First-principles data

formula  symmetry  method  result
TaW4  I4/m  DFT (LDA)  absorption length at 30.4 nm (TDDFT) 8.9 nm; absorption length at 58.4 nm (TDDFT) 6.0 nm; TD-DFT reflectivity R at λ = 30.4 nm 1.89 %; TD-DFT reflectivity R at λ = 58.4 nm 44.9 %
UReB4  Cmmm  DFT (LDA)  absorption length at 30.4 nm (TDDFT) 25.7 nm; absorption length at 58.4 nm (TDDFT) 7.2 nm; TD-DFT reflectivity R at λ = 30.4 nm 1.62 %; TD-DFT reflectivity R at λ = 58.4 nm 22.7 %
URuB4  Cmmm  DFT (LDA)  absorption length at 30.4 nm (TDDFT) 22.5 nm; absorption length at 58.4 nm (TDDFT) 7.4 nm; TD-DFT reflectivity R at λ = 30.4 nm 2.12 %; TD-DFT reflectivity R at λ = 58.4 nm 20.3 %
Mo4ReC5  P-6m2  DFT (LDA)  absorption length at 30.4 nm (TDDFT) 10.1 nm; absorption length at 58.4 nm (TDDFT) 5.1 nm; TD-DFT reflectivity R at λ = 30.4 nm 1.57 %; TD-DFT reflectivity R at λ = 58.4 nm 32.6 %
A15 Nb3Al  Pm-3n  DFT (LDA)  absorption length at 30.4 nm (TDDFT) 8.6 nm; absorption length at 58.4 nm (TDDFT) 20.4 nm; TD-DFT reflectivity R at λ = 30.4 nm 2.5 %; TD-DFT reflectivity R at λ = 58.4 nm 11.0 %
BaCl4  I41/amd  DFT (LDA)  absorption length at 30.4 nm (TDDFT) 114.9 nm; absorption length at 58.4 nm (TDDFT) 6.8 nm; TD-DFT reflectivity R at λ = 30.4 nm 0.57 %; TD-DFT reflectivity R at λ = 58.4 nm 19.7 %; α⁻¹(30.4 nm)/α⁻¹(58.4 nm) 16.9
OsIrBeB2  P4/nmm  DFT (LDA)  absorption length at 30.4 nm (TDDFT) 22.9 nm; absorption length at 58.4 nm (TDDFT) 5.4 nm; TD-DFT reflectivity R at λ = 30.4 nm 1.56 %; TD-DFT reflectivity R at λ = 58.4 nm 37.3 %
Li2ThCl6  P-31m  DFT (LDA)  absorption length at 30.4 nm (TDDFT) 106.2 nm; absorption length at 58.4 nm (TDDFT) 11.2 nm; TD-DFT reflectivity R at λ = 30.4 nm 0.41 %; TD-DFT reflectivity R at λ = 58.4 nm 6.3 %; α⁻¹(30.4 nm)/α⁻¹(58.4 nm) 9.5
MgBeS2  I-42d  DFT (LDA)  absorption length at 30.4 nm (TDDFT) 371.0 nm; absorption length at 58.4 nm (TDDFT) 24.4 nm; TD-DFT reflectivity R at λ = 30.4 nm 0.16 %; TD-DFT reflectivity R at λ = 58.4 nm 6.8 %; α⁻¹(30.4 nm)/α⁻¹(58.4 nm) 15.2